Simulation summary

When MnP-type ZrTe is calculated with DFT (r2SCAN), the average linear thermal expansion coefficient at 100 K is 7.3 ×10⁻⁶ K⁻¹, the average linear thermal expansion coefficient at 200 K is 9.4 ×10⁻⁶ K⁻¹, the average linear thermal expansion coefficient at 300 K is 10.0 ×10⁻⁶ K⁻¹, the average linear thermal expansion coefficient at 400 K is 10.2 ×10⁻⁶ K⁻¹, the average linear thermal expansion coefficient at 500 K is 10.3 ×10⁻⁶ K⁻¹ and the average linear thermal expansion coefficient at 700 K is 10.5 ×10⁻⁶ K⁻¹.
We ran PBE0 on the (V_O + Sc_Hf) complex in monoclinic HfO₂ (space group P2₁/c, no. 14) and found that its (2+/+) double donor level above the valence band is 0.62 eV, its (+/0) donor level above the valence band is 4.42 eV, its (0/−) acceptor level above the valence band is 4.91 eV and its (−/2−) double acceptor level above the valence band is 5.97 eV.
We ran DFT (r2SCAN) on Pt₉ZnAl₂ intermetallic (space group P4/mmm, no. 123) and found that its theoretical VBM–CBM gap is 0.0 eV.
When Gd₂GePo (space group R3̄m, no. 166) is calculated with hybrid DFT (HSE06), the theoretical VBM–CBM gap is 0.0 eV.